Simulation summary

Q: What does r²SCAN give for the 99Ru Mössbauer parameters of rhombohedral GaNb3Ru4 in R-3m?
A: The mean IS (vs. metallic Ru) is -0.18 mm/s.

Task: estimate the r²SCAN result for the 99Ru Mössbauer parameters of monoclinic Ru3Ta6W in P2_1/m.
Answer: mean IS (vs. metallic Ru) -0.03 mm/s

Q: What does r²SCAN give for the 99Ru Mössbauer parameters of tetragonal Ru4V5W in P4/mmm?
A: The mean IS (vs. metallic Ru) is 0.07 mm/s.

Q: What does r²SCAN give for the 99Ru Mössbauer parameters of tetragonal IrRu3Sc4 in I4/mmm?
A: The mean IS (vs. metallic Ru) is -0.15 mm/s.

Task: estimate the r²SCAN result for the 99Ru Mössbauer parameters of tetragonal B2Ru5TiV2 in P4/mbm.
Answer: mean IS (vs. metallic Ru) -0.08 mm/s

Q: What does r²SCAN give for the 99Ru Mössbauer parameters of orthorhombic Ru6Sc5Sn in Cmmm?
A: The mean IS (vs. metallic Ru) is -0.28 mm/s.

Q: What does r²SCAN give for the 99Ru Mössbauer parameters of tetragonal Ga4NbRu5 in P4/mmm?
A: The mean IS (vs. metallic Ru) is -0.47 mm/s.

Task: estimate the r²SCAN result for the 99Ru Mössbauer parameters of tetragonal HfRu4Ti5 in P4/mmm.
Answer: mean IS (vs. metallic Ru) 0.03 mm/s

Task: estimate the r²SCAN result for the 99Ru Mössbauer spectrum of Ba8Ru3N8 in C2/m.
Answer: mean IS (vs. metallic Ru) 0.36 mm/s